Simulation summary

With r²SCAN, we obtain for Pt1 Sn2 in Pnnm an elastic stiffness constant C11 of 127 GPa, an elastic stiffness constant C12 of 109 GPa, an elastic stiffness constant C13 of 77.8 GPa, an elastic stiffness constant C22 of 151 GPa, an elastic stiffness constant C23 of 75.5 GPa and an elastic stiffness constant C33 of 77.6 GPa.